Computed values

Q: What does r²SCAN give for LaRhIrSnP (space group No. 129)?
A: The energy above hull is 40 meV/atom, the cohesive energy is 5.60 eV/atom, the states at Fermi level is 0.38 per eV per atom, the unenhanced Sommerfeld coefficient is 4.45 mJ/(mol K²), the density is 10.29 g/cm³ and the formation energy with spin-orbit coupling is -0.963 eV/atom.

Task: estimate the r²SCAN result for MgCoNi (space group No. 74).
Answer: energy above hull 31 meV/atom, cohesive energy 3.76 eV/atom, states at Fermi level 0.52 per eV per atom, unenhanced Sommerfeld coefficient 3.66 mJ/(mol K²) and density 5.96 g/cm³

Task: estimate the r²SCAN result for SrAu2ZnGe (space group Imm2).
Answer: energy above hull 46 meV/atom, cohesive energy 3.32 eV/atom, states at Fermi level 0.35 per eV per atom, unenhanced Sommerfeld coefficient 4.20 mJ/(mol K²), density 9.57 g/cm³ and formation energy with spin-orbit coupling -0.528 eV/atom

Task: estimate the r²SCAN+rVV10 result for TaRu2Te6 (space group No. 12).
Answer: energy above hull 125 meV/atom, cohesive energy 4.38 eV/atom, states at Fermi level 0.59 per eV per atom, unenhanced Sommerfeld coefficient 12.51 mJ/(mol K²), density 8.15 g/cm³ and formation energy with spin-orbit coupling -0.289 eV/atom

Task: estimate the r²SCAN result for Sc3Pd7 (space group No. 12).
Answer: energy above hull 0.0 meV/atom, cohesive energy 4.98 eV/atom, states at Fermi level 0.35 per eV per atom, unenhanced Sommerfeld coefficient 8.2 mJ/(mol K²) and density 9.10 g/cm³

When YSi (Cmcm) is measured, the density is 4.515 g/cm³ (X-ray).
Task: estimate the r²SCAN result for YSi (space group No. 11).
Answer: energy above hull 0.0 meV/atom, cohesive energy 5.29 eV/atom, states at Fermi level 0.45 per eV per atom, unenhanced Sommerfeld coefficient 2.14 mJ/(mol K²) and density 4.47 g/cm³

Q: What does r²SCAN+rVV10 give for Rb2CeThSe4 (space group No. 10)?
A: The energy above hull is 32 meV/atom, the cohesive energy is 4.78 eV/atom, the states at Fermi level is 0.67 per eV per atom, the unenhanced Sommerfeld coefficient is 12.64 mJ/(mol K²), the density is 5.54 g/cm³ and the formation energy with spin-orbit coupling is -1.884 eV/atom.

Q: What does r²SCAN give for Fe4NiPt4 (space group No. 139)?
A: The energy above hull is 88 meV/atom, the cohesive energy is 5.35 eV/atom, the states at Fermi level is 0.78 per eV per atom, the unenhanced Sommerfeld coefficient is 16.47 mJ/(mol K²), the density is 14.39 g/cm³ and the formation energy with spin-orbit coupling is -0.221 eV/atom.

Task: estimate the r²SCAN result for Ce2SnO2 (space group No. 139).
Answer: energy above hull 0.0 meV/atom, cohesive energy 6.12 eV/atom, states at Fermi level 0.46 per eV per atom, unenhanced Sommerfeld coefficient 5.45 mJ/(mol K²), density 6.66 g/cm³ and formation energy with spin-orbit coupling -2.745 eV/atom

Task: estimate the r²SCAN+rVV10 result for La4BiAs2Te (space group No. 10).
Answer: energy above hull 9 meV/atom, cohesive energy 5.25 eV/atom, states at Fermi level 0.30 per eV per atom, unenhanced Sommerfeld coefficient 5.68 mJ/(mol K²), density 6.74 g/cm³ and formation energy with spin-orbit coupling -1.737 eV/atom

Q: What does r²SCAN give for ZrCoAl (space group Pnma)?
A: The energy above hull is 43 meV/atom, the cohesive energy is 5.15 eV/atom, the states at Fermi level is 0.65 per eV per atom, the unenhanced Sommerfeld coefficient is 4.62 mJ/(mol K²) and the density is 6.29 g/cm³.

Q: What does r²SCAN give for Sr2CaRh4Sn3 (space group No. 115)?
A: The energy above hull is 22 meV/atom, the cohesive energy is 4.37 eV/atom, the states at Fermi level is 0.46 per eV per atom, the unenhanced Sommerfeld coefficient is 10.9 mJ/(mol K²), the density is 7.19 g/cm³ and the formation energy with spin-orbit coupling is -0.650 eV/atom.